{"compound": "ZnBa2Si2O7", "space_group": "#15", "method": "DFT-r2SCAN", "constant-volume heat capacity at 50 K [J/(mol K)]": 48, "constant-volume heat capacity at 100 K [J/(mol K)]": 107, "constant-volume heat capacity at 200 K [J/(mol K)]": 175, "constant-volume heat capacity at 298 K [J/(mol K)]": 216, "constant-volume heat capacity at 600 K [J/(mol K)]": 269, "constant-volume heat capacity at 1000 K [J/(mol K)]": 287}
{"compound": "AlSr2O3F", "space_group": "#129", "method": "DFT-r2SCAN", "constant-volume heat capacity at 50 K [J/(mol K)]": 21.0, "constant-volume heat capacity at 100 K [J/(mol K)]": 63.0, "constant-volume heat capacity at 200 K [J/(mol K)]": 114.8, "constant-volume heat capacity at 298 K [J/(mol K)]": 140.0, "constant-volume heat capacity at 600 K [J/(mol K)]": 164.5, "constant-volume heat capacity at 1000 K [J/(mol K)]": 170.8}
{"compound": "CuPbP2O7", "space_group": "#14", "method": "DFT-r2SCAN", "constant-volume heat capacity at 50 K [J/(mol K)]": 42, "constant-volume heat capacity at 100 K [J/(mol K)]": 87, "constant-volume heat capacity at 200 K [J/(mol K)]": 147, "constant-volume heat capacity at 298 K [J/(mol K)]": 185, "constant-volume heat capacity at 600 K [J/(mol K)]": 239, "constant-volume heat capacity at 1000 K [J/(mol K)]": 260}
{"compound": "CoNiSi4", "space_group": "R-3m", "method": "DFT-r2SCAN", "constant-volume heat capacity at 50 K [J/(mol K)]": 9.6, "constant-volume heat capacity at 100 K [J/(mol K)]": 44.4, "constant-volume heat capacity at 200 K [J/(mol K)]": 102.0, "constant-volume heat capacity at 298 K [J/(mol K)]": 124.8, "constant-volume heat capacity at 600 K [J/(mol K)]": 142.8, "constant-volume heat capacity at 1000 K [J/(mol K)]": 147.0}
{"compound": "LaAsO3", "space_group": "#11", "method": "DFT-r2SCAN", "constant-volume heat capacity at 50 K [J/(mol K)]": 22.5, "constant-volume heat capacity at 100 K [J/(mol K)]": 51.5, "constant-volume heat capacity at 200 K [J/(mol K)]": 83.5, "constant-volume heat capacity at 298 K [J/(mol K)]": 99.5, "constant-volume heat capacity at 600 K [J/(mol K)]": 117.0, "constant-volume heat capacity at 1000 K [J/(mol K)]": 121.5}
{"compound": "InRbS2", "space_group": "#140", "method": "r2SCAN+rVV10", "constant-volume heat capacity at 50 K [J/(mol K)]": 36.4, "constant-volume heat capacity at 100 K [J/(mol K)]": 64.4, "constant-volume heat capacity at 200 K [J/(mol K)]": 86.8, "constant-volume heat capacity at 298 K [J/(mol K)]": 93.2, "constant-volume heat capacity at 600 K [J/(mol K)]": 98.0, "constant-volume heat capacity at 1000 K [J/(mol K)]": 99.2}
{"compound": "Ba7ScB6O18", "space_group": "#148", "method": "DFT-r2SCAN", "constant-volume heat capacity at 50 K [J/(mol K)]": 154, "constant-volume heat capacity at 100 K [J/(mol K)]": 317, "constant-volume heat capacity at 200 K [J/(mol K)]": 477, "constant-volume heat capacity at 298 K [J/(mol K)]": 566, "constant-volume heat capacity at 600 K [J/(mol K)]": 704, "constant-volume heat capacity at 1000 K [J/(mol K)]": 758}
{"compound": "AgS2O6F2", "space_group": "#14", "method": "DFT-r2SCAN", "constant-volume heat capacity at 50 K [J/(mol K)]": 62, "constant-volume heat capacity at 100 K [J/(mol K)]": 101, "constant-volume heat capacity at 200 K [J/(mol K)]": 150, "constant-volume heat capacity at 298 K [J/(mol K)]": 184, "constant-volume heat capacity at 600 K [J/(mol K)]": 236, "constant-volume heat capacity at 1000 K [J/(mol K)]": 258}
{"compound": "Mg7Si2O8(OH)6", "space_group": "P63", "method": "DFT-r2SCAN", "constant-volume heat capacity at 50 K [J/(mol K)]": 23, "constant-volume heat capacity at 100 K [J/(mol K)]": 125, "constant-volume heat capacity at 200 K [J/(mol K)]": 319, "constant-volume heat capacity at 298 K [J/(mol K)]": 438, "constant-volume heat capacity at 600 K [J/(mol K)]": 589, "constant-volume heat capacity at 1000 K [J/(mol K)]": 647, "experiment": "heat capacity 462.4 J/(mol K) (phase A, 298 K)"}
{"compound": "In2SrBa2O6", "space_group": "#139", "method": "DFT-r2SCAN", "constant-volume heat capacity at 50 K [J/(mol K)]": 66, "constant-volume heat capacity at 100 K [J/(mol K)]": 140, "constant-volume heat capacity at 200 K [J/(mol K)]": 209, "constant-volume heat capacity at 298 K [J/(mol K)]": 238, "constant-volume heat capacity at 600 K [J/(mol K)]": 264, "constant-volume heat capacity at 1000 K [J/(mol K)]": 271}
{"compound": "PbFe3(PO4)(SO4)(OH)6", "space_group": "R3m", "method": "r2SCAN+U", "constant-volume heat capacity at 50 K [J/(mol K)]": 62, "constant-volume heat capacity at 100 K [J/(mol K)]": 156, "constant-volume heat capacity at 200 K [J/(mol K)]": 294, "constant-volume heat capacity at 298 K [J/(mol K)]": 385, "constant-volume heat capacity at 600 K [J/(mol K)]": 515, "constant-volume heat capacity at 1000 K [J/(mol K)]": 575}
{"compound": "α-FeNaO2", "space_group": "#166", "method": "r2SCAN+U", "constant-volume heat capacity at 50 K [J/(mol K)]": 6.4, "constant-volume heat capacity at 100 K [J/(mol K)]": 28.8, "constant-volume heat capacity at 200 K [J/(mol K)]": 64.4, "constant-volume heat capacity at 298 K [J/(mol K)]": 80.4, "constant-volume heat capacity at 600 K [J/(mol K)]": 94.0, "constant-volume heat capacity at 1000 K [J/(mol K)]": 97.6, "experiment": "FeNaO2 (phase not stated): heat capacity 84.24 J/(mol K) (296.11 K)"}
{"compound": "LaTeCl", "space_group": "P4/nmm", "method": "r2SCAN+rVV10", "constant-volume heat capacity at 50 K [J/(mol K)]": 31.5, "constant-volume heat capacity at 100 K [J/(mol K)]": 56.1, "constant-volume heat capacity at 200 K [J/(mol K)]": 69.0, "constant-volume heat capacity at 298 K [J/(mol K)]": 72.0, "constant-volume heat capacity at 600 K [J/(mol K)]": 74.1, "constant-volume heat capacity at 1000 K [J/(mol K)]": 74.7}
{"compound": "ScAgF4", "space_group": "#14", "method": "DFT-r2SCAN", "constant-volume heat capacity at 50 K [J/(mol K)]": 40.2, "constant-volume heat capacity at 100 K [J/(mol K)]": 75.6, "constant-volume heat capacity at 200 K [J/(mol K)]": 114.0, "constant-volume heat capacity at 298 K [J/(mol K)]": 130.2, "constant-volume heat capacity at 600 K [J/(mol K)]": 144.0, "constant-volume heat capacity at 1000 K [J/(mol K)]": 147.6}
{"compound": "AmOBr", "space_group": "#129", "method": "r2SCAN+rVV10", "constant-volume heat capacity at 50 K [J/(mol K)]": 27.0, "constant-volume heat capacity at 100 K [J/(mol K)]": 45.6, "constant-volume heat capacity at 200 K [J/(mol K)]": 61.8, "constant-volume heat capacity at 298 K [J/(mol K)]": 67.8, "constant-volume heat capacity at 600 K [J/(mol K)]": 72.9, "constant-volume heat capacity at 1000 K [J/(mol K)]": 74.1}
{"compound": "RbFe3(SeO4)2(OH)6", "space_group": "R-3m", "method": "r2SCAN+U", "constant-volume heat capacity at 50 K [J/(mol K)]": 68, "constant-volume heat capacity at 100 K [J/(mol K)]": 174, "constant-volume heat capacity at 200 K [J/(mol K)]": 325, "constant-volume heat capacity at 298 K [J/(mol K)]": 416, "constant-volume heat capacity at 600 K [J/(mol K)]": 533, "constant-volume heat capacity at 1000 K [J/(mol K)]": 580}
{"compound": "GaInCoO4", "space_group": "#74", "method": "r2SCAN+U", "constant-volume heat capacity at 50 K [J/(mol K)]": 16.8, "constant-volume heat capacity at 100 K [J/(mol K)]": 52.5, "constant-volume heat capacity at 200 K [J/(mol K)]": 107.8, "constant-volume heat capacity at 298 K [J/(mol K)]": 135.8, "constant-volume heat capacity at 600 K [J/(mol K)]": 163.1, "constant-volume heat capacity at 1000 K [J/(mol K)]": 170.1}
{"compound": "La2AgBiS5", "space_group": "Pnma", "method": "DFT-r2SCAN", "constant-volume heat capacity at 50 K [J/(mol K)]": 79.2, "constant-volume heat capacity at 100 K [J/(mol K)]": 147.6, "constant-volume heat capacity at 200 K [J/(mol K)]": 198.0, "constant-volume heat capacity at 298 K [J/(mol K)]": 211.5, "constant-volume heat capacity at 600 K [J/(mol K)]": 221.4, "constant-volume heat capacity at 1000 K [J/(mol K)]": 223.2}
{"compound": "Rb2AgAsS4", "space_group": "P-1", "method": "r2SCAN+rVV10", "constant-volume heat capacity at 50 K [J/(mol K)]": 84.8, "constant-volume heat capacity at 100 K [J/(mol K)]": 132.0, "constant-volume heat capacity at 200 K [J/(mol K)]": 172.0, "constant-volume heat capacity at 298 K [J/(mol K)]": 185.6, "constant-volume heat capacity at 600 K [J/(mol K)]": 196.0, "constant-volume heat capacity at 1000 K [J/(mol K)]": 198.4}
{"compound": "MnCa2N3", "space_group": "#2", "method": "DFT-r2SCAN", "constant-volume heat capacity at 50 K [J/(mol K)]": 15.0, "constant-volume heat capacity at 100 K [J/(mol K)]": 49.8, "constant-volume heat capacity at 200 K [J/(mol K)]": 93.6, "constant-volume heat capacity at 298 K [J/(mol K)]": 115.2, "constant-volume heat capacity at 600 K [J/(mol K)]": 138.6, "constant-volume heat capacity at 1000 K [J/(mol K)]": 145.2}
{"compound": "WVSe2S2", "space_group": "#187", "method": "r2SCAN+rVV10", "constant-volume heat capacity at 50 K [J/(mol K)]": 25.8, "constant-volume heat capacity at 100 K [J/(mol K)]": 67.8, "constant-volume heat capacity at 200 K [J/(mol K)]": 115.2, "constant-volume heat capacity at 298 K [J/(mol K)]": 132.0, "constant-volume heat capacity at 600 K [J/(mol K)]": 144.6, "constant-volume heat capacity at 1000 K [J/(mol K)]": 148.2}
{"compound": "V3CsO8", "space_group": "#11", "method": "DFT-r2SCAN", "constant-volume heat capacity at 50 K [J/(mol K)]": 46, "constant-volume heat capacity at 100 K [J/(mol K)]": 100, "constant-volume heat capacity at 200 K [J/(mol K)]": 175, "constant-volume heat capacity at 298 K [J/(mol K)]": 218, "constant-volume heat capacity at 600 K [J/(mol K)]": 271, "constant-volume heat capacity at 1000 K [J/(mol K)]": 288}
{"compound": "ordered Cd0.2Zn0.8S", "space_group": "#156", "method": "DFT-r2SCAN", "constant-volume heat capacity at 50 K [J/(mol K)]": 13.0, "constant-volume heat capacity at 100 K [J/(mol K)]": 26.8, "constant-volume heat capacity at 200 K [J/(mol K)]": 40.8, "constant-volume heat capacity at 298 K [J/(mol K)]": 45.4, "constant-volume heat capacity at 600 K [J/(mol K)]": 48.6, "constant-volume heat capacity at 1000 K [J/(mol K)]": 49.4}
{"compound": "Cs2NaHoCl6", "space_group": "Fm-3m", "method": "r2SCAN+rVV10", "constant-volume heat capacity at 50 K [J/(mol K)]": 125, "constant-volume heat capacity at 100 K [J/(mol K)]": 188, "constant-volume heat capacity at 200 K [J/(mol K)]": 228, "constant-volume heat capacity at 298 K [J/(mol K)]": 239, "constant-volume heat capacity at 600 K [J/(mol K)]": 247, "constant-volume heat capacity at 1000 K [J/(mol K)]": 248}
{"compound": "half-Heusler ZrFeTe", "method": "DFT-r2SCAN", "constant-volume heat capacity at 50 K [J/(mol K)]": 14.7, "constant-volume heat capacity at 100 K [J/(mol K)]": 42.3, "constant-volume heat capacity at 200 K [J/(mol K)]": 63.6, "constant-volume heat capacity at 298 K [J/(mol K)]": 69.6, "constant-volume heat capacity at 600 K [J/(mol K)]": 73.5, "constant-volume heat capacity at 1000 K [J/(mol K)]": 74.4}
{"compound": "CrFeSr2AsO3", "space_group": "#129", "method": "DFT-r2SCAN", "constant-volume heat capacity at 50 K [J/(mol K)]": 34.4, "constant-volume heat capacity at 100 K [J/(mol K)]": 90.4, "constant-volume heat capacity at 200 K [J/(mol K)]": 147.2, "constant-volume heat capacity at 298 K [J/(mol K)]": 170.4, "constant-volume heat capacity at 600 K [J/(mol K)]": 191.2, "constant-volume heat capacity at 1000 K [J/(mol K)]": 196.0}
{"compound": "NpNiBaS3", "space_group": "#63", "method": "DFT-r2SCAN", "constant-volume heat capacity at 50 K [J/(mol K)]": 46.2, "constant-volume heat capacity at 100 K [J/(mol K)]": 91.8, "constant-volume heat capacity at 200 K [J/(mol K)]": 129.0, "constant-volume heat capacity at 298 K [J/(mol K)]": 139.8, "constant-volume heat capacity at 600 K [J/(mol K)]": 147.0, "constant-volume heat capacity at 1000 K [J/(mol K)]": 148.8}
{"compound": "CuPt-ordered Ga2AsP", "space_group": "R3m", "method": "DFT-r2SCAN", "constant-volume heat capacity at 50 K [J/(mol K)]": 22.0, "constant-volume heat capacity at 100 K [J/(mol K)]": 50.8, "constant-volume heat capacity at 200 K [J/(mol K)]": 80.0, "constant-volume heat capacity at 298 K [J/(mol K)]": 90.0, "constant-volume heat capacity at 600 K [J/(mol K)]": 97.2, "constant-volume heat capacity at 1000 K [J/(mol K)]": 98.8}
{"compound": "V2ZnO6", "space_group": "#2", "method": "DFT-r2SCAN", "constant-volume heat capacity at 50 K [J/(mol K)]": 21.6, "constant-volume heat capacity at 100 K [J/(mol K)]": 66.6, "constant-volume heat capacity at 200 K [J/(mol K)]": 129.6, "constant-volume heat capacity at 298 K [J/(mol K)]": 163.8, "constant-volume heat capacity at 600 K [J/(mol K)]": 203.4, "constant-volume heat capacity at 1000 K [J/(mol K)]": 216.0}
{"compound": "CrMnCuS4", "space_group": "#74", "method": "DFT-r2SCAN", "constant-volume heat capacity at 50 K [J/(mol K)]": 24.5, "constant-volume heat capacity at 100 K [J/(mol K)]": 76.3, "constant-volume heat capacity at 200 K [J/(mol K)]": 134.4, "constant-volume heat capacity at 298 K [J/(mol K)]": 154.7, "constant-volume heat capacity at 600 K [J/(mol K)]": 169.4, "constant-volume heat capacity at 1000 K [J/(mol K)]": 172.9}
{"compound": "Al2Nb3C", "space_group": "#213", "method": "DFT-r2SCAN", "constant-volume heat capacity at 50 K [J/(mol K)]": 15.0, "constant-volume heat capacity at 100 K [J/(mol K)]": 57.6, "constant-volume heat capacity at 200 K [J/(mol K)]": 105.6, "constant-volume heat capacity at 298 K [J/(mol K)]": 124.8, "constant-volume heat capacity at 600 K [J/(mol K)]": 142.2, "constant-volume heat capacity at 1000 K [J/(mol K)]": 147.0}
{"compound": "CrAgF4", "space_group": "#14", "method": "r2SCAN+U", "constant-volume heat capacity at 50 K [J/(mol K)]": 33.0, "constant-volume heat capacity at 100 K [J/(mol K)]": 66.6, "constant-volume heat capacity at 200 K [J/(mol K)]": 106.8, "constant-volume heat capacity at 298 K [J/(mol K)]": 125.4, "constant-volume heat capacity at 600 K [J/(mol K)]": 142.8, "constant-volume heat capacity at 1000 K [J/(mol K)]": 147.0}